Simulation summary

Cu2MnRb2Te4 (C2/m) | GGA-PBEsol | unit cell volume: 517.9 Å³ | number of formula units Z: 2 | volume per atom: 28.77 Å³
Mo2CSi (Pmm2) | MACE-MPA-0 (machine-learned potential) (remark: doubtful: it relaxed to a cell whose proportions differ from the given one's by over 8%) | unit cell volume (Z = 1): 52.94 Å³
Ni8La15SrO24F16 (P1) | r2SCAN+U | unit cell volume: 855.7 Å³ | number of atoms in the cell: 64
Al2S3 (R-3) | r²SCAN | unit cell volume (hexagonal axes, 30 atoms): 530.3 Å³ | volume per atom: 17.68 Å³
YF3 (Pm-3m) | r2SCAN+SOC | unit cell volume (Z = 1): 82.34 Å³
NiCuLuGe2 (I-4m2) | WC | unit cell volume: 157.0 Å³ | number of atoms in the cell: 10 | volume per atom: 15.70 Å³
ordered W0.75Mo0.25 (P42/mmc) | GGA-PBE | unit cell volume (8 atoms): 130.3 Å³
TlCrV3O8 (Cm) | r2SCAN+U | unit cell volume: 293.5 Å³ | number of formula units Z: 2
Al3B5N8 (P3m1) | r2SCAN+D3(BJ) | unit cell volume: 160.9 Å³ | number of atoms in the cell: 16
LaSr2F8 (Immm) | GGA-PBEsol | unit cell volume (22 atoms): 299.8 Å³
MnMg3O4 (C2/m) | PET-OMat-S (machine-learned potential) | unit cell volume (Z = 2): 161.8 Å³ | volume per atom: 10.11 Å³
RuVSi (I4mm) | optB88-vdW | unit cell volume (Z = 2): 78.81 Å³ | volume per atom: 13.13 Å³
chalcopyrite CuGaS2 (I-42d) | r²SCAN | unit cell volume: 297.6 Å³ | number of atoms in the cell: 16
CoKO2 (P63/mmc) | r²SCAN | unit cell volume (Z = 2): 87.68 Å³ | volume per atom: 10.96 Å³
Fe3Y2B6 (Cmmm) | r²SCAN | unit cell volume: 237.4 Å³ | number of formula units Z: 2
Zr3Pd3Al2Ga (Amm2) | GGA-PBEsol | unit cell volume (Z = 2): 310.7 Å³ | volume per atom: 17.26 Å³